ThCeO4 (space group P63mc) was studied in HSE06 hybrid DFT, where its calculated least direct gap equals 3.21 eV.
Within r2SCAN+U+rVV10, CaMnI4 (space group C2/m) is found to have a calculated least direct gap of 3.24 eV and a calculated band gap with spin-orbit coupling of 3.10 eV.
Within HSE06 hybrid DFT, Sn4GeTe4Se (space group R3m) is found to have a calculated least direct gap of 0.45 eV, a calculated band gap with spin-orbit coupling of 0.17 eV and a calculated least direct gap with spin-orbit coupling of 0.30 eV.
Within HSE06 hybrid DFT, maricite sodium iron(II) phosphate is found to have a calculated least direct gap of 3.95 eV.
Within HSE06 hybrid DFT, AgBF5 (space group P4/n) is found to have a calculated least direct gap of 2.88 eV.
Al2CuLiS4 (space group I-4) was studied in HSE06 hybrid DFT, where its calculated least direct gap equals 3.62 eV and its calculated band gap with spin-orbit coupling equals 3.60 eV.
antimony sulfide bromide (SbSBr) (space group Pnma) was studied in r2SCAN+rVV10, where its calculated least direct gap equals 2.11 eV and its calculated band gap with spin-orbit coupling equals 1.88 eV. Experiment gives it a band gap of 2.22 eV (SbSI type) and a band gap of 2.2 eV (single crystal, photoconductivity spectrum).
AlBiSr2Se5 (space group Cmc21) was studied in HSE06 hybrid DFT, where its calculated least direct gap equals 2.58 eV, its calculated band gap with spin-orbit coupling equals 1.77 eV and its calculated least direct gap with spin-orbit coupling equals 2.00 eV.